Calculated properties

- MgZnCdHgSe$_{4}$ in I$\bar{4}$: MACE-MPA-0 (machine-learned potential) unit cell volume 446.1 Å³, number of formula units Z 2, volume per atom 27.88 Å³
- ZrAuCuZn in F$\bar{4}$3m: GGA-PBEsol unit cell volume (16 atoms) 255.8 Å³, volume per atom 15.99 Å³
- SnO in P213: HSE unit cell volume (Z = 4) 145.7 Å³, volume per atom 18.21 Å³
- HfTiO4 in P-421m: PET-OMat-S+D3(BJ) (machine-learned potential) unit cell volume (12 atoms) 138.1 Å³
- CrZr3N6 in Cmc21: r²SCAN unit cell volume 477.2 Å³, number of atoms in the cell 40, volume per atom 11.93 Å³
- Sr$_{2}$LaTaO$_{6}$ in P2$_{1}$/c: r2SCAN+rVV10 unit cell volume (Z = 2) 298.4 Å³
- CrSeI in F$\bar{4}$3m: r²SCAN unit cell volume 1332 Å³, number of atoms in the cell 48
- Li$_{3}$Nb$_{2}$Ir$_{3}$B in R3m: GGA-PBEsol unit cell volume (hexagonal axes) 347.6 Å³, number of formula units Z 3
- CdI2-type SiS2 in P-3m1: HSE06+D3 unit cell volume 54.85 Å³, number of atoms in the cell 3
- ZnZr in P$\bar{3}$m1: GGA-PBEsol unit cell volume (Z = 2) 75.50 Å³
- KSnAs in P63mc: PET-MAD-S 1.6 (machine-learned potential) unit cell volume (6 atoms) 188.7 Å³
- Cs2ZnTe2 in Ibam: r2SCAN+rVV10 unit cell volume (Z = 4) 838.0 Å³
- BaZnBi$_{2}$ in I4/mmm: r2SCAN+rVV10 unit cell volume (16 atoms) 505.6 Å³
- Ti$_{2}$Ge in I4/mmm: r²SCAN unit cell volume 195.4 Å³, number of formula units Z 4
- Fe$_{3}$CoNi$_{8}$ in Pmmm: MEAM (force field) unit cell volume 134.8 Å³, number of atoms in the cell 12, volume per atom 11.24 Å³
- In$_{3}$ClF$_{2}$ in P2$_{1}$/m: r2SCAN+rVV10 unit cell volume 263.8 Å³, number of atoms in the cell 12
- α-PbO2-type SnO2 in Pbcn: DFT-LDA unit cell volume 142.4 Å³, number of formula units Z 4
- LiBaP in P-6m2: DFT-LDA unit cell volume 71.67 Å³, number of formula units Z 1
- Y$_{3}$Au$_{3}$Ag$_{3}$AlGa$_{2}$ in Imm2: HSE unit cell volume (Z = 2) 472.9 Å³
- SnS in Cmc2$_{1}$: r2SCAN+rVV10 unit cell volume (8 atoms) 197.4 Å³
- WHfO4 in Cmmm: MACE-MPA-0 (machine-learned potential) (remark: doubtful: it relaxed to a cell whose proportions differ from the given one's by over 8%) unit cell volume 152.1 Å³, number of formula units Z 2
- LiNb14O15 in Pmmm: r²SCAN unit cell volume (30 atoms) 370.8 Å³
- AgMnSbO$_{4}$F$_{2}$ in P$\bar{1}$: r2SCAN+U+rVV10 unit cell volume 835.9 Å³, number of atoms in the cell 72, volume per atom 11.61 Å³
- zinc-blende AlAs in F-43m: GGA-PBE unit cell volume (8 atoms) 188.8 Å³, volume per atom 23.59 Å³